Simulation summary

When B1 Ba2 Cu1 O5 (C2/m) is calculated with r²SCAN, the calculated minimum vertical gap between the valence and conduction bands is 1.14 eV.

When CdInGaGeN4 (I-4) (-2% uniaxial strain along [100]) is calculated with r²SCAN, the hole eff. mass (directional harmonic avg.) is 0.283 mₑ, the strain energy is 2.248 meV/atom and the uniaxial stress (+ tensile, − compressive) is -2.561 GPa.

When a hexagonal Pr(0001)/tetragonal BaCu$_2$O$_2$(100) junction is calculated with r²SCAN+rVV10, the shortest interatomic distance across the interface is 2.35 Å and the interface dipole (ID) is 1.36 eV.

We ran r²SCAN+rVV10 on Cl2 In1 Tl1 (Amm2) and found that its electron density-of-states effective mass is 0.71 mₑ, its electron effective density of states (Nc) at 300 K is 1.5e+19 per cm³, its gap to the next-higher conduction band is 0.96 eV, its hole effective mass is 0.45 mₑ, its hole DOS mass m$_{dh}$ is 0.95 mₑ and its effective density of states in the valence band at 300 K is 2.3e+19 per cm³.

When a neutral Sb interstitial in Hf2Zr3Sb3 (P63/mcm) (32-atom cell, from the pure elements) is calculated with PBEsol, the E$_{form}$ is -1.32 eV.

We ran r²SCAN+rVV10 with HSE06 band edges on F-43m HoNiSb(110) on Pnma GeSe(001) (remark: 4f levels left out) and found that its valence-band edge of HoNiSb above that of GeSe is -0.06 eV and its conduction-band edge of HoNiSb above that of GeSe is -0.98 eV.

When K1 Mg2 S4 Sc1 (P-3m1) is calculated with r²SCAN, the mass density is 2.36 g/cm3, the energy above the convex hull of competing phases is 43 meV/atom and the cohesive energy (E$_{coh}$) is 4.32 eV per atom.

When Ga6 La1 Pd4 (P-6m2) is calculated with r²SCAN (remark: metallic, and in good metals electrons carry most of the heat), the B/G is 3.40, the longitudinal elastic wave velocity (v$_l$) is 4.38 km/s, the transverse wave speed c$_T$ is 2.02 km/s, the mean sound velocity v$_m$ is 2.27 km/s, the Debye temperature θ$_D$ is 262 K and the minimum lattice contribution to the thermal conductivity is 0.70 W/m·K.